Simulation summary

Calculations on BaMnCl6 (C2/c) with r²SCAN+U+rVV10 yield an electron effective mass along [010] of 1.2 m_e, an electron m* (∥ c) of 1.4 m_e and a m$_e$*[100] of 3.6 m_e.
With r2SCAN, we obtain for LiIn(CO$_3$)$_2$ (R$\bar{3}$) an effective mass of electrons in the (001) plane of 0.64 m_e and an electron m* (∥ c) of 7.0 m_e.
Calculations on RbCoBr$_2$F (P2$_1$/m) with r²SCAN+U+rVV10 yield an electron effective mass along [010] of 7.8 m_e.
With r²SCAN+rVV10, we obtain for Bi$_2$Sn$_2$S$_5$ (P$\bar{3}$m1) an effective mass of electrons in the (001) plane of 0.19 m_e.
With r²SCAN+U, we obtain for Ba$_2$CoRuO$_6$ (C2/m) an electron effective mass along [010] of 15 m_e.
Calculations on rubidium metaarsenite (Pbcm) with r2SCAN yield an electron m* (∥ c) of 1.8 m_e and an electron effective mass along [010] of 1.9 m_e.
Calculations on C$_8$H$_5$F (P2$_1$) with r²SCAN+rVV10 yield an effective electron mass at 18° to the c direction of 1.9 m_e, an electron effective mass along [010] of 3.0 m_e and an electron effective mass m* along a direction tilted 18° from the reciprocal axis a* of 9.3 m_e.
Calculations on RbInAs$_2$O$_7$ (P$\bar{1}$) with r2SCAN yield an effective electron mass at 14° to the c direction of 0.43 m_e, an electron mass 14° off the a-axis of 0.45 m_e and an electron effective mass m* along a direction tilted 8° from the reciprocal axis b* of 0.46 m_e.
Calculations on GaHfCl5 (C2/c) with r²SCAN+rVV10 yield an electron m* (∥ c) of 0.90 m_e, an electron effective mass along [010] of 1.7 m_e and a m$_e$* (⊥ bc) of 2.1 m_e.
Calculations on Rb3Eu(BO3)2 (Pnnm) with r2SCAN yield an electron m* (∥ c) of 5.8 m_e, an electron effective mass along [010] of 7.2 m_e and a m$_e$*[100] of 12 m_e.
With r²SCAN+rVV10, we obtain for K$_3$LaEr$_2$Se$_6$ (C2/m) an electron effective mass along [010] of 0.52 m_e, an electron mass 3° off the a-axis of 0.53 m_e and an electron effective mass in a direction tilted 3 degrees from the perpendicular to the ab plane of 0.71 m_e.
With r2SCAN, we obtain for La$_5$Si$_3$O$_{13}$ (P6$_3$/m) an effective mass of electrons in the (001) plane of 4.0 m_e and an electron m* (∥ c) of 1.8 m_e.